DFT results

| formula | space group | method | unit cell volume [Å³] | number of atoms in the cell |
|---|---|---|---|---|
| Nb$_{3}$B$_{4}$ | Immm | DFT-PBEsol | 144.1 | 14 |